First-principles data

compound & symmetry & case & theory & remark & result \\
\hline
Hf3BeN & Cmcm & (001) surface & r²SCAN & - & E$_{surf}$ 2.33 J m⁻² \\
KPrS$_2$(10$\bar{1}$4) on InP(110) & - & - & r2SCAN+rVV10 with HSE06 band edges & 4f levels left out & valence band step from InP to KPrS$_2$ -1.11 eV; conduction band step from InP to KPrS$_2$ 0.58 eV \\